Computed values

TiNbWPb intermetallic (P4/nmm, #129) by r2SCAN meta-GGA → cell volume V (8 atoms) 161.8 Å³
NbV5Mo4 intermetallic (P4/mmm, #123) by r2SCAN meta-GGA → unit cell volume 145.6 Å³, number of formula units Z 1
AcTaO4 (Cmc21) by r2SCAN meta-GGA → unit cell volume (Z = 4) 341.5 Å³
RbPd2 (Fd-3m) by r2SCAN meta-GGA → volume of the conventional unit cell (24 atoms) 508.8 Å³, volume per atom 21.20 Å³
NbAl (P-3m1) by DFT (PBEsol) → unit cell volume (Z = 2) 67.90 Å³, volume per atom 16.97 Å³
NaClF6 (R-3) by r2SCAN meta-GGA → volume of the unit cell (hexagonal axes) 293.8 Å³, number of atoms in the cell 24
Heusler Au2ZrIn (Fm-3m) by r2SCAN meta-GGA → conventional cell volume (16 atoms) 310.2 Å³, volume per atom 19.39 Å³
ordered AuAl0.5Ga0.5S0.5Se1.5 (P1, #1) by PET-MAD-S 1.6 (machine-learned potential) → volume of the unit cell (8 atoms) 191.4 Å³
Cs3Rb3Cl2Br4 (C2, #5) by HSE12 → unit cell volume (24 atoms) 1050 Å³
HfAg5Sn2 intermetallic (Pmm2, #25) by PET-OMat-S (machine-learned potential) → cell volume V (Z = 1) 158.6 Å³
Ba2MgS2Br2 (I4/mmm, #139) by WC → cell volume 401.8 Å³, number of atoms in the cell 14
ordered Hf1.5Zr1.5O5Se (Pc, #7) by r2SCAN+rVV10 → conventional cell volume 456.5 Å³, number of atoms in the cell 36
Y2Rh4AlGa3 intermetallic (Amm2, #38) by MACE-MPA-0 (machine-learned potential) → cell volume 362.4 Å³, number of formula units Z 2
manganese bromide (Mn5Br12) (P1, #1) by r2SCAN+U+rVV10 → unit cell volume (17 atoms) 466.8 Å³
Ga4PAs3 (Amm2, #38) by GFN1-xTB (tight binding) → cell volume V 377.9 Å³, number of formula units Z 2
Pt9ZnSb2 (P4/mmm) by r2SCAN meta-GGA → unit cell volume (12 atoms) 192.0 Å³, volume per atom 16.00 Å³
ZnGa3 (Pm-3m) by r2SCAN meta-GGA → unit cell volume 67.52 Å³, number of formula units Z 1
zirconium palladium nickel silicide (ZrPdNiSi2) (I-4m2, #119) by HISS → unit cell volume (10 atoms) 145.0 Å³
NaCu3ZrSe2S2 (Cmm2, #35) by HSE06 hybrid DFT → conventional cell volume (18 atoms) 408.9 Å³
pyrite-type RuO2 by MS2 → cell volume V 113.2 Å³, number of formula units Z 4
Ti2ZrCN2 (I4mm, #107) by DFT (PBEsol) → volume of the unit cell 125.7 Å³, number of atoms in the cell 12
RbMnAsO (Pmc21) by r2SCAN meta-GGA → unit cell volume (Z = 2) 178.0 Å³
TaNbSb2 (Imm2) by PET-OMat-S (machine-learned potential) → cell volume V (8 atoms) 172.4 Å³, volume per atom 21.55 Å³
ordered Ba0.75Ca0.25ZnSn (C2/m, #12) by PET-OMat-S (machine-learned potential) → volume of the conventional unit cell 737.6 Å³, number of atoms in the cell 24